Simulation summary

* trigonal Cs2NaO9Ta3 (P-3m1, no. 164): GGA-PBEsol unit cell volume 198.6 Å³, number of formula units Z 1, volume per atom 13.24 Å³
* orthorhombic AlGa3Rh4Y2 (Amm2, no. 38): vdW-DF3-opt2 unit cell volume 351.2 Å³, number of formula units Z 2
* orthorhombic AlPt4Y (Pmma, no. 51): r²SCAN unit cell volume (Z = 2) 210.2 Å³
* rhombohedral Au8F6Se (R-3, no. 148): r²SCAN unit cell volume (hexagonal axes, 45 atoms) 722.3 Å³
* hexagonal O3W (P6/mmm, no. 191): DFT-LDA unit cell volume (Z = 3) 177.5 Å³
* rhombohedral IrNi3Si8 (R-3m, no. 166): GFN1-xTB (tight binding) unit cell volume (hexagonal axes) 552.3 Å³, number of atoms in the cell 36, volume per atom 15.34 Å³
* tetragonal Ag4Sc5Zn (P4/mmm, no. 123): r2SCAN+D3(BJ) unit cell volume (Z = 1) 192.1 Å³
* hexagonal Al5Cr (P-62m, no. 189): r²SCAN unit cell volume (Z = 1) 88.40 Å³
* monoclinic Ba3GaN4Ti (P21/c, no. 14): r²SCAN unit cell volume (Z = 4) 724.3 Å³
* Ta3NbN4O4 (Cm): r²SCAN unit cell volume 324.6 Å³, number of formula units Z 2, volume per atom 13.52 Å³
* cubic GaInN2 (F-43m, no. 216): GFN1-xTB (tight binding) unit cell volume 957.6 Å³, number of formula units Z 16
* orthorhombic AsO5Sb (Pnma, no. 62): r2SCAN+rVV10 unit cell volume (28 atoms) 362.6 Å³
* rhombohedral CGaGeTa (R3m, no. 160): GGA-PBEsol unit cell volume (hexagonal axes) 193.1 Å³, number of formula units Z 3
* Ra2YbMoO6 (R-3m): r2SCAN+U unit cell volume (hexagonal axes, Z = 3) 452.7 Å³
* tetragonal CrNbPt6 (P4/mmm, no. 123): MACE-MPA-0 (machine-learned potential) unit cell volume (8 atoms) 125.0 Å³, volume per atom 15.63 Å³
* hexagonal CuEu (P63/mmc, no. 194): optPBE-vdW unit cell volume 219.7 Å³, number of atoms in the cell 8